Calculated properties

## CaMnSi2O6 (space group #148)
LC-ωPBE results
conventional cell volume (hexagonal axes): 381.5 Å³
number of formula units Z: 3

## LaAu3Ga4 (space group #123)
r²SCAN+rVV10 results
cell volume: 159.5 Å³
number of atoms in the cell: 8

## CoTi2Cu2 (space group #164)
MACE-MPA-0 (machine-learned potential) results
unit cell volume: 67.26 Å³
number of atoms in the cell: 5

## AgCuFe2O4 (space group #187)
DFT-r2SCAN results
cell volume V (8 atoms): 94.84 Å³

## MgCd3SeTe3 (space group #8)
DFT-PBEsol results
cell volume: 516.8 Å³
number of formula units Z: 2

## FeC2N2S2 (space group P-1)
rVV10 results
volume of the conventional unit cell: 109.4 Å³
number of formula units Z: 1
volume per atom: 15.63 Å³

## Ca5Ni9P7 (space group #174)
r²SCAN+rVV10 results
unit cell volume (Z = 1): 319.2 Å³
volume per atom: 15.20 Å³

## PbCaHfSnO6 (space group F-43m)
MACE-MPA-0+D3(BJ) (machine-learned potential) results
conventional cell volume (40 atoms): 545.9 Å³

## Cu3AgHf2S4Se2 (space group #1)
DFT-r2SCAN results
unit cell volume (Z = 1): 260.1 Å³
volume per atom: 21.67 Å³

## Ru2Co2NiSi10 (space group #8)
DFT-PBEsol results
volume of the conventional unit cell (30 atoms): 404.6 Å³

## Tl3MnBr5 (space group Cmcm)
r²SCAN+rVV10 results
volume of the unit cell: 1089 Å³
number of atoms in the cell: 36
volume per atom: 30.25 Å³

## SrNbSbO6 (space group #8)
DFT-r2SCAN results
unit cell volume: 266.9 Å³
number of atoms in the cell: 18
volume per atom: 14.83 Å³

## A-type yttrium oxide (space group #164)
DFT-PBEsol results
cell volume V (Z = 1): 66.25 Å³

## Bi3AsTe3S3 (space group #160)
rev-vdW-DF2 results
volume of the unit cell (hexagonal axes, Z = 3): 859.2 Å³

## Hg2B12H12 (space group #14)
DFT-r2SCAN results
unit cell volume (Z = 2): 556.9 Å³

## cubic antiperovskite Ca3GeO (space group Pm-3m)
DFT-r2SCAN results
cell volume: 104.9 Å³
number of atoms in the cell: 5